MACE-MPA-0 (machine-learned potential) run on NbOS in Pmn21, no. 31 finished: cell volume V (6 atoms) = 94.08 Å³
r²SCAN run on BaCeAl2O6 in P4/mmm finished: cell volume V = 109.8 Å³, number of formula units Z = 1
MACE-MPA-0 (machine-learned potential) run on ordered Cu2Zn0.5Cd0.5SiS2Se2 in P1, no. 1 finished: cell volume V = 332.3 Å³, number of atoms in the cell = 16
PET-OMat-S (machine-learned potential) run on Ba2PdLi in R3m, no. 160 finished: cell volume V (hexagonal axes, 12 atoms) = 486.5 Å³
vdW-DF3-opt2 run on Pd5Te in C2/m, no. 12 finished: cell volume V (Z = 2) = 193.1 Å³
r²SCAN run on TiRuO4 in P21/c, no. 14 finished: cell volume V (Z = 12) = 753.1 Å³, volume per atom = 10.46 Å³
HSE06 run on Cd3HgTl4Cl4 in I-42m, no. 121 finished: cell volume V = 756.5 Å³, number of formula units Z = 2
r²SCAN run on La6Pd2Ga in Immm, no. 71 finished: cell volume V = 1094 Å³, number of atoms in the cell = 36
PBE+D3(BJ) run on Hf4ZrSe10 in C2/m, no. 12 finished: cell volume V = 728.1 Å³, number of formula units Z = 2
PBEsol run on Al6N3As2P in P31m, no. 157 finished: cell volume V = 187.7 Å³, number of atoms in the cell = 12, volume per atom = 15.64 Å³
r²SCAN run on Y2Fe2Cl in P63/mmc, no. 194 finished: cell volume V = 207.2 Å³, number of formula units Z = 2
PBE run on rock-salt TaC finished: cell volume V (8 atoms) = 88.40 Å³
r2SCAN+SOC run on Ge2N2S in I4/mmm, no. 139 finished: cell volume V = 156.2 Å³, number of formula units Z = 2
HSE06 run on BaZnO2 in P3121, no. 152 finished: cell volume V = 202.6 Å³, number of formula units Z = 3, volume per atom = 16.88 Å³
r2SCAN+rVV10 run on Ba3BeZr6Cl18 in R-3c, no. 167 finished: cell volume V (hexagonal axes, Z = 6) = 4247 Å³
PBE run on Cu2PbO2 in C2/c, no. 15 finished: cell volume V (20 atoms) = 314.1 Å³